| formula | symmetry | theory | remark | result |
|---|---|---|---|---|
| K2SmHoTe4 | P2/m, monoclinic | HSE | 4f levels left out | computed energy band gap 1.87 eV |
| BiB4O6(OH)3 | P-1 | r2SCAN+rVV10 | - | hole mass 15° off [1−10] 1.7 m_e; hole mass 23° off [110] 6.1 m_e; hole effective mass at 5° from the normal to the ab plane 39 m_e |
| wurtzite lithium chloride | - | r²SCAN | - | vibrational free energy at 50 K 43 meV/atom; vibrational free energy at 100 K 40 meV/atom; vibrational free energy at 200 K 24 meV/atom; vibrational free energy at 298 K 0.0 meV/atom; vibrational free energy at 600 K -117 meV/atom; vibrational free energy at 1000 K -330 meV/atom |
| CaCu3Ga2Ru2O12 | C2/m, monoclinic | r2SCAN+U | - | Ru atomic magnetic moment μ(Ru) 1.41 Bohr magnetons |